Compound, Symmetry, Functional, Result
Hf3V8W, "P3m1, No. 156", r²SCAN, Hf 5d contribution to N(EF) in states per eV per Hf atom 1.22; V 3d contribution to N(EF) in states per eV per V atom 1.35; W 5d contribution to N(EF) in states per eV per W atom 0.72
MgCd3S3Se, Cm, PET-OMAD-S (machine-learned potential), bulk modulus K 56 GPa
K3Na2TlF6, "C2/m, No. 12", r2SCAN shifted to the HSE06 gap, long-wavelength index of refraction 1.54; high-frequency dielectric constant ε∞ 2.37; n at 589 nm 1.56; long-wavelength refractive-index anisotropy 0.028; 589 nm birefringence 0.038; Abbe's number 33
ScZrIrPt, "F-43m, No. 216", r²SCAN, mean net atomic charge of Sc from Bader analysis 1.65 e; mean net atomic charge of Zr from Bader analysis 1.77 e; mean net atomic charge of Ir from Bader analysis -1.78 e; mean net atomic charge of Pt from Bader analysis -1.64 e